{"formula": "Ni1 P1 Rh1", "sg": "F-43m, #216", "xc": "LDA", "density of states within about 0.2 eV of the Fermi level [states/eV per atom]": 0.536, "mean Fermi velocity [10⁵ m/s]": 4.507}
{"formula": "MnFeCoNi5", "sg": "Amm2", "xc": "PBEsol", "density of states within about 0.2 eV of the Fermi level [states/eV per atom]": 0.866, "shear modulus (Hill average) [GPa]": 112.4, "Young's modulus (Hill average) [GPa]": 286.6, "largest spin moment on one atom [μB]": 3.041, "Poisson's ratio (Hill average)": 0.275, "longitudinal speed of sound in a polycrystal [km/s]": 6.344}